Task: estimate the r2SCAN meta-GGA result for Ca1 N1 P1 Sr2 (P4/mmm).
Answer: principal component of the electric field gradient at the strontium site -21.3 ×10²¹ V/m², EFG asymmetry parameter η at the Sr site 0.06, unsigned quadrupole coupling constant (QCC) of Sr 157 MHz, Sr NQR frequency ν_NQR (highest line) 26.1 MHz, principal component of the electric field gradient at the calcium site -12.7 ×10²¹ V/m² and EFG asymmetry parameter η at the Ca site 0.00

Task: estimate the WC result for Ag2InBS4 (I-4) (+1% biaxial strain in the (001) plane).
Answer: strain energy per atom 0.795 meV/atom and avg. in-plane stress (+ = tension) 0.683 GPa